Computed values

Crystal & Space group & Method & Remark & Result \\
\hline
cubic perovskite CuLaO$_3$ & - & r²SCAN+U & - & maximum local moment m$_{max}$ 0.77 μ_B; net magnetization 0.00 T; energy change from FM to the most stable non-FM ordering -137 meV per magnetic atom \\
Hg$_{10}$GeTcTe$_4$S$_8$ & P1 & r²SCAN+rVV10 & - & maximum local moment m$_{max}$ 2.97 μ_B; net magnetization 0.00 T; energy change from FM to the most stable non-FM ordering -33 meV per magnetic atom \\
Ga$_2$CoGd & Cmcm & DFT-r2SCAN & the magnetic order is undecided & maximum local moment m$_{max}$ 7.13 μ_B; net magnetization 1.22 T; abs(P(E$_F$)) 23 % \\
Al$_3$Mn$_4$Ti & R$\bar{3}$m & DFT-r2SCAN & - & maximum local moment m$_{max}$ 3.37 μ_B; net magnetization 1.14 T; abs(P(E$_F$)) 10 % \\
CsCl-type CdLa & Pm$\bar{3}$m & DFT-r2SCAN & - & maximum local moment m$_{max}$ 0.21 μ_B; net magnetization 0.09 T; abs(P(E$_F$)) 33 %; energy change from FM to the most stable non-FM ordering 14 meV per magnetic atom \\
Co$_3$Zn$_2$O$_8$ & P4$_3$32 & DFT-r2SCAN & - & maximum local moment m$_{max}$ 0.68 μ_B; net magnetization 0.00 T; energy change from FM to the most stable non-FM ordering -7 meV per magnetic atom \\
Ca2Mg3CdNiS7 & P1 & DFT-r2SCAN & - & maximum local moment m$_{max}$ 1.50 μ_B; net magnetization 0.00 T; energy change from FM to the most stable non-FM ordering -2 meV per magnetic atom \\
LiTi2CO2 & P63/mmc & DFT-r2SCAN & - & maximum local moment m$_{max}$ 0.07 μ_B; net magnetization 0.04 T; abs(P(E$_F$)) 17 % \\
Ru$_2$TiAlSr$_3$KO$_{12}$ & Fd$\bar{3}$m & DFT-r2SCAN & - & maximum local moment m$_{max}$ 1.44 μ_B; net magnetization 0.00 T; energy change from FM to the most stable non-FM ordering -102 meV per magnetic atom \\
TiGeMoO6 & Pmn21 & r²SCAN+U & - & maximum local moment m$_{max}$ 1.04 μ_B; net magnetization 0.00 T; energy change from FM to the most stable non-FM ordering -59 meV per magnetic atom \\